Computed values

- monoclinic C6H8N4O2 (P2_1/c): r2SCAN+rVV10 volume of the conventional unit cell 308.4 Å³, number of formula units Z 2
- monoclinic HfZr7Fe2Ni2As4 (Cm): r2SCAN+rVV10 volume of the conventional unit cell 558.7 Å³, number of formula units Z 2
- BaSnHfZrO6 (I-4): r²SCAN volume of the conventional unit cell (20 atoms) 283.7 Å³
- rhombohedral TaNbW5Mo (R3m): r²SCAN volume of the conventional unit cell (hexagonal axes) 392.6 Å³, number of formula units Z 3
- monoclinic Li2AlRhO4 (P2/m): N12 volume of the conventional unit cell 68.69 Å³, number of atoms in the cell 8
- RbLaTl2I6 (R3): SevenNet-0 (machine-learned potential) volume of the conventional unit cell (hexagonal axes, Z = 3) 1586 Å³
- hexagonal KAgSe (P6_3/mmc): LDA volume of the conventional unit cell 151.0 Å³, number of atoms in the cell 6, volume per atom 25.17 Å³
- orthorhombic TiRu5 (Cmmm): PET-OMat-S (machine-learned potential) volume of the conventional unit cell (12 atoms) 170.8 Å³, volume per atom 14.23 Å³
- EuMg2Sb2 (P-3m1): r2SCAN+rVV10 volume of the conventional unit cell (5 atoms) 145.4 Å³, volume per atom 29.08 Å³
- monoclinic SrLa2SnO6 (P2_1/c): r²SCAN volume of the conventional unit cell (20 atoms) 313.4 Å³
- cubic Ca4TeO3 (Pm-3m): r²SCAN volume of the conventional unit cell (Z = 1) 158.1 Å³
- monoclinic ordered Hf0.75Ti0.25O2 (C2/m): HSE06 volume of the conventional unit cell (24 atoms) 287.7 Å³
- monoclinic gold monoselenide (AuSe) (P2_1/c): r2SCAN+D4 volume of the conventional unit cell (8 atoms) 180.8 Å³, volume per atom 22.60 Å³
- WMoCrC3 (P3m1): MACE-MPA-0 (machine-learned potential) volume of the conventional unit cell 58.47 Å³, number of formula units Z 1
- fluorite-type lead fluoride: PBE volume of the conventional unit cell 215.2 Å³, number of atoms in the cell 12
- zinc blende cadmium oxide: rSCAN volume of the conventional unit cell (8 atoms) 129.9 Å³